{"formula": "O9P2VZn2", "sg": "I4cm", "xc": "r2SCAN+U", "highest phonon frequency ω_max [cm^-1]": 1291, "maximum ωLO(Γ) [cm^-1]": 1286, "arithmetic mean of the phonon frequencies [cm^-1]": 466, "Debye temperature from the mean lattice vibrational frequency [K]": 894, "largest phonon band gap [cm^-1]": 247, "zero-point vibrational energy [meV/atom]": 86.6}
{"formula": "Na2TcBr6", "sg": "P21/c", "xc": "r2SCAN+rVV10", "highest phonon frequency ω_max [cm^-1]": 262, "maximum ωLO(Γ) [cm^-1]": 255, "arithmetic mean of the phonon frequencies [cm^-1]": 119, "Debye temperature from the mean lattice vibrational frequency [K]": 229, "largest phonon band gap [cm^-1]": 23, "zero-point vibrational energy [meV/atom]": 22.2}
{"formula": "Cl6CoNaRu", "sg": "C2", "xc": "r2SCAN+U", "highest phonon frequency ω_max [cm^-1]": 328, "maximum ωLO(Γ) [cm^-1]": 326, "arithmetic mean of the phonon frequencies [cm^-1]": 178, "Debye temperature from the mean lattice vibrational frequency [K]": 342, "largest phonon band gap [cm^-1]": 21, "zero-point vibrational energy [meV/atom]": 33.2}
{"formula": "AlCr2InO6", "sg": "R3", "xc": "r2SCAN+U", "highest phonon frequency ω_max [cm^-1]": 712, "maximum ωLO(Γ) [cm^-1]": 705, "arithmetic mean of the phonon frequencies [cm^-1]": 415, "Debye temperature from the mean lattice vibrational frequency [K]": 796, "largest phonon band gap [cm^-1]": 16, "zero-point vibrational energy [meV/atom]": 77.1}
{"formula": "Th3P4-type As4Th3", "xc": "r2SCAN+rVV10", "highest phonon frequency ω_max [cm^-1]": 202, "maximum ωLO(Γ) [cm^-1]": 202, "arithmetic mean of the phonon frequencies [cm^-1]": 131, "Debye temperature from the mean lattice vibrational frequency [K]": 252, "largest phonon band gap [cm^-1]": 15, "zero-point vibrational energy [meV/atom]": 24.4}
{"formula": "H2O8Se2Zn", "sg": "P2_1/c", "xc": "r2SCAN meta-GGA", "highest phonon frequency ω_max [cm^-1]": 3160, "maximum ωLO(Γ) [cm^-1]": 3160, "arithmetic mean of the phonon frequencies [cm^-1]": 584, "Debye temperature from the mean lattice vibrational frequency [K]": 1121, "largest phonon band gap [cm^-1]": 1743, "zero-point vibrational energy [meV/atom]": 108.7}
{"formula": "Al9Mn3Si", "sg": "P6_3/mmc", "xc": "r2SCAN meta-GGA", "highest phonon frequency ω_max [cm^-1]": 429, "arithmetic mean of the phonon frequencies [cm^-1]": 259, "Debye temperature from the mean lattice vibrational frequency [K]": 497, "largest phonon band gap [cm^-1]": 30, "zero-point vibrational energy [meV/atom]": 48.2, "mass-specific isochoric heat capacity at 298 K [J/g·K]": 0.650}
{"formula": "Ge2O6SnZn", "sg": "C2/c", "xc": "r2SCAN meta-GGA", "highest phonon frequency ω_max [cm^-1]": 944, "maximum ωLO(Γ) [cm^-1]": 944, "arithmetic mean of the phonon frequencies [cm^-1]": 356, "Debye temperature from the mean lattice vibrational frequency [K]": 683, "largest phonon band gap [cm^-1]": 156, "zero-point vibrational energy [meV/atom]": 66.2}
{"formula": "CaSn", "sg": "Cmcm", "xc": "r2SCAN meta-GGA", "highest phonon frequency ω_max [cm^-1]": 184, "arithmetic mean of the phonon frequencies [cm^-1]": 124, "Debye temperature from the mean lattice vibrational frequency [K]": 237, "largest phonon band gap [cm^-1]": 18, "zero-point vibrational energy [meV/atom]": 23.0, "mass-specific isochoric heat capacity at 298 K [J/g·K]": 0.304}
{"formula": "Ga3Ti2Zr3", "sg": "P6_3/mcm", "xc": "r2SCAN meta-GGA", "highest phonon frequency ω_max [cm^-1]": 264, "arithmetic mean of the phonon frequencies [cm^-1]": 171, "Debye temperature from the mean lattice vibrational frequency [K]": 327, "largest phonon band gap [cm^-1]": 0, "zero-point vibrational energy [meV/atom]": 31.7, "mass-specific isochoric heat capacity at 298 K [J/g·K]": 0.325}
{"formula": "silver hydrosulfide", "sg": "Aem2", "xc": "r2SCAN+rVV10", "highest phonon frequency ω_max [cm^-1]": 2557, "maximum ωLO(Γ) [cm^-1]": 2556, "arithmetic mean of the phonon frequencies [cm^-1]": 499, "Debye temperature from the mean lattice vibrational frequency [K]": 957, "largest phonon band gap [cm^-1]": 1874, "zero-point vibrational energy [meV/atom]": 92.8}
{"formula": "AgCaS3Sc", "sg": "P2_1/m", "xc": "r2SCAN meta-GGA", "highest phonon frequency ω_max [cm^-1]": 349, "maximum ωLO(Γ) [cm^-1]": 349, "arithmetic mean of the phonon frequencies [cm^-1]": 185, "Debye temperature from the mean lattice vibrational frequency [K]": 355, "largest phonon band gap [cm^-1]": 0, "zero-point vibrational energy [meV/atom]": 34.4}